| Formula | Space group | Case | Functional | Remark | Result |
|---|---|---|---|---|---|
| rocksalt lead monoselenide | No. 225 | Pb-on-Se antisite defect (PbSe) | r2SCAN+rVV10 with HSE06 band edges | - | unpaired electron count at charge +4 0.00; unpaired electron count at charge +2 0.00; unpaired electron count at charge 0 2; unpaired electron count at charge -1 1; unpaired electron count at charge -2 0.00 |
| aluminum orthotantalate | No. 12 | O vacancy (VO), site multiplicity 4, Wyckoff letter i, coordinates 0.14, 0, 0.03 | r2SCAN with HSE06 band edges | further charges may be stable | unpaired electron count at charge +2 0.00; unpaired electron count at charge +1 1; unpaired electron count at charge 0 0.00; unpaired electron count at charge -1 1 |
| Na(CH4ON2)Cl·H2O | No. 5 | conduction electrons | HSE06+SOC | - | (S²σ/τ)_max at T = 300 K 3.1 ×10¹⁰ W/(m K² s); (S²σ/τ)_max at T = 600 K 8.6 ×10¹⁰ W/(m K² s); (S²σ/τ)_max at T = 900 K 15 ×10¹⁰ W/(m K² s) |
| MgMoB4(112) | No. 71 | - | PET-MAD, on structures that it relaxed and DFT didn't | on (112), with the saddle 0.20 eV below the gas | MLIP activation barrier Ea for N2 dissociation from the gas phase at MLIP-optimized geometries 0.00 eV |
| ordered Rb0.8Li0.2H | No. 166 | - | PBEsol | - | lowest Γ-point phonon frequency excluding acoustic modes (imaginary reported as negative) -228.0 cm⁻¹; average electronic part of the relative permittivity 3.203; n_avg (long-wavelength limit, mean over directions) 1.790; optical birefringence (extraordinary minus ordinary) -0.009 |
| Rb2GeO3 | No. 14 | - | r2SCAN | - | O 2p PDOS per atom integrated over occupied states 5.1; band center ε_2p − E_VBM of occupied O states -1.42 eV |
| Rh6CuZn | No. 12 | - | r2SCAN | - | Im ε_inter at ħω = 0.5 eV 151; Im ε_inter at ħω = 0.75 eV 92; Im ε_inter at ħω = 1 eV 80; Im ε_inter at ħω = 1.25 eV 60; Im ε_inter at ħω = 1.5 eV 55; Im ε_inter at ħω = 2 eV 40 |
| CoAl/AlN(000-1) Schottky contact | - | - | r2SCAN with HSE06 band edges | this method failed its lab check | Schottky barrier to the conduction band 1.68 eV; Schottky barrier to the valence band 3.92 eV |